DFT results

monoclinic W6C5 (space group C2/m, monoclinic) was studied in DFT-LDA, where its cell volume V equals 235.1 Å³, its number of atoms in the cell equals 22 and its volume per atom equals 10.69 Å³. hexagonal Nb4AlC2P (space group P-6m2, hexagonal) was studied in HSE06 hybrid DFT, where its cell volume V (Z = 1) equals 111.5 Å³.